Q: What does r2SCAN+rVV10 give for NaLiBi [P-62m, no. 189]?
A: The cell volume (Z = 3) is 221.2 Å³.